Calculated properties

Pb7Bi4Te13 (P-1), temperature: 600, bands: hse06, carriers: electrons, doping: 19 by r2SCAN's bands fitted to HSE06's (with spin-orbit coupling) => HSE06 band gap of the underlying bands, including spin–orbit coupling 0.28 eV
clinoenstatite-type magnesium metagermanate by r2SCAN's bands fitted to HSE06's (with spin-orbit coupling) => HSE06 band gap of the underlying bands, including spin–orbit coupling 4.59 eV
Cu2InAlO4 (P-3m1) by r2SCAN's bands fitted to HSE06's (with spin-orbit coupling) => HSE06 band gap of the underlying bands, including spin–orbit coupling 2.10 eV
Si2Te3 (P6122) by r2SCAN's bands fitted to HSE06's (with spin-orbit coupling) => HSE06 band gap of the underlying bands, including spin–orbit coupling 2.46 eV